Calculated properties

| Crystal | Space group | System | Theory | Remark | Result |
|---|---|---|---|---|---|
| La₅Pd₂Bi | I4/mcm | - | DFT (r2SCAN) | - | ħω_p 2.03 eV; √⟨v_F²⟩ 2.26 ×10⁵ m/s; ρ0λ product 29.4 ×10⁻¹⁶ Ω m²; minimum unscreened plasma frequency 1.74 eV; largest principal plasma frequency 2.16 eV; resistivity–mean free path product along the best axis 26.4 ×10⁻¹⁶ Ω m² |
| MnFe₃Te₄ | Cm | - | DFT (r2SCAN) | - | distance between the nearest iron and tellurium atoms 2.62 Å; distance between the nearest manganese and tellurium atoms 2.70 Å |
| BaPt2Ga2 | P21/c | - | DFT (r2SCAN) | metallic, and in good metals electrons carry most of the heat | K/G 3.38; longitudinal sound velocity 3.37 km/s; transverse wave speed cT 1.55 km/s; Debye-averaged speed of sound 1.75 km/s; Debye temperature (ΘD) 183 K; κL,min 0.45 W/(m K) |
| AgAuAl₂ | P4mm | - | DFT (PBEsol) | - | calculated E_gap 0.0 eV |
| AcScGa₂O₆ | R3̄ | - | DFT (r2SCAN) | - | mean net atomic charge of Sc from Bader analysis 2.11 e; mean net atomic charge of Ga from Bader analysis 1.94 e; mean net atomic charge of Ac from Bader analysis 2.37 e; mean net atomic charge of O from Bader analysis -1.39 e |
| ZrRhP | Pnma | - | PET-OMat-S (machine-learned potential) | - | formation energy per atom -1.3 eV/atom |
| CaV₂(PO₄)₂ | C2/c | - | r²SCAN+U | - | theoretical density 3.45 g/cm3; energy relative to competing phases 36 meV per atom |
| ZnGaPS | R3m | Cu_Zn defect | r²SCAN, against HSE06's band edges | - | acceptor ionisation energy (EA − EV) 0.70 eV; deepest defect level measured from the nearest band edge 0.70 eV |
| ScIrCoSi | F-43m | - | DFT (PBEsol) | - | mean atomic volume 13 Å³/atom |
| Ca₂CrTaO₆ | P2₁/m | - | r²SCAN+U | - | electric field gradient Vzz at Cr -3.00 ×10²¹ V/m²; EFG asymmetry parameter η at the Cr site 0.09; magnitude of CQ(Cr) 10.9 MHz; highest NQR transition frequency for Cr 5.45 MHz; electric field gradient Vzz at Ta 15.7 ×10²¹ V/m²; EFG asymmetry parameter η at the Ta site 0.14 |
| MgAlTiS₄ | Imma | - | hybrid DFT (HSE06) | - | calculated min. direct gap 1.83 eV |
| ScAl₃(100) [Pm3̄m]/CoSi(100) [P2₁3] interface | - | - | r²SCAN+rVV10 | - | work per unit area to separate the interface into two free surfaces 2.90 J/m²; minimum atom–atom distance between film and substrate 2.27 Å; junction contact potential -0.33 eV |